1. BaNiZnAs2 [I-4m2]: PBEsol+DMFT Sommerfeld constant 9.935 mJ/(mol K²)
2. Y4O [Pm-3m]: PBEsol lowest ω_opt(Γ) (< 0 if imaginary) 145.9 cm^-1, average linear CTE at 300 K 13.94 10⁻⁶/K, mean Gruneisen parameter ⟨γ⟩ (300 K) 1.585, C_p at 300 K 124.70 J/(mol K), entropy at 298.15 K 183.30 J/(mol K)
3. Pd4Au3Al2 [C2/m]: r2SCAN energy above the hull (EAH) 86 meV atom⁻¹, cohesive energy (E_coh) 4.24 eV per atom, D(E_F) 0.31 per eV per atom, band value of the electronic specific heat coefficient 6.66 mJ/(mol K²), calculated density 12.66 g/cm3, formation energy with SOC -0.484 eV per atom
4. CsFeTiSe3 [P21/m]: r2SCAN+rVV10 energy above the hull (EAH) 31 meV atom⁻¹, cohesive energy (E_coh) 4.26 eV per atom, D(E_F) 0.27 per eV per atom, band value of the electronic specific heat coefficient 3.78 mJ/(mol K²), calculated density 5.05 g/cm3
5. NbPd2 [Fmmm]: PBEsol+DMFT Sommerfeld constant 6.192 mJ/(mol K²)
6. V13Al3 [Amm2]: r2SCAN energy above the hull (EAH) 27 meV atom⁻¹, cohesive energy (E_coh) 4.65 eV per atom, D(E_F) 0.76 per eV per atom, band value of the electronic specific heat coefficient 28.8 mJ/(mol K²), calculated density 5.50 g/cm3
7. Sr2Mg2Zn3 [C2/m]: r2SCAN energy above the hull (EAH) 86 meV atom⁻¹, cohesive energy (E_coh) 1.74 eV per atom, D(E_F) 0.44 per eV per atom, band value of the electronic specific heat coefficient 7.28 mJ/(mol K²), calculated density 3.94 g/cm3
8. VFe2NiPt [P2/m], m/n superlattice, m = 1, n = 1: PBEsol+DMFT Sommerfeld constant 42.285 mJ/(mol K²)
9. Zr2Rh5In [Pbam]: r2SCAN energy above the hull (EAH) 0.0 meV atom⁻¹, cohesive energy (E_coh) 5.95 eV per atom, D(E_F) 0.59 per eV per atom, band value of the electronic specific heat coefficient 11.20 mJ/(mol K²), calculated density 10.55 g/cm3
10. Cs3Ag2ZnF9 [P4/mmm]: r2SCAN energy above the hull (EAH) 23 meV atom⁻¹, cohesive energy (E_coh) 3.44 eV per atom, D(E_F) 0.23 per eV per atom, band value of the electronic specific heat coefficient 8.1 mJ/(mol K²), calculated density 5.68 g/cm3
11. WRhPt [Imm2], (110) face, thickness t = 8.9 Å: PBEsol+DMFT Sommerfeld constant 7.137 mJ/(mol K²)
12. Fe2Co3, (0001)-oriented film, thickness ≈ 10 Å, indexed as {111} in the underlying cubic cell, Ru substituted for the outermost Fe: PBEsol+DMFT Sommerfeld constant 37.585 mJ/(mol K²)